Simulation summary

Sc2NiP2 (space group P6_3/mmc) by r²SCAN -> avg. Bader charge (Sc) 1.68 e, avg. Bader charge (Ni) -0.38 e, avg. Bader charge (P) -1.49 e
K3Li(SeO3)2 (space group P-3m1) by r²SCAN -> energy separation between the two highest valence bands 0.13 eV
CdZn2O3 (space group Cc), holes by HSE06 + SOC -> Seebeck coefficient α for a doping density of 1e+18/cm³ at 600 K 758 μV K⁻¹, Seebeck coefficient α for a doping density of 1e+19/cm³ at 600 K 559 μV K⁻¹, Seebeck coefficient α for a doping density of 1e+20/cm³ at 600 K 362 μV K⁻¹, Seebeck coefficient α for a doping density of 1e+21/cm³ at 600 K 175 μV K⁻¹
Sc2Te3 (space group C2/c) by HSE -> theoretical bandgap 0.61 eV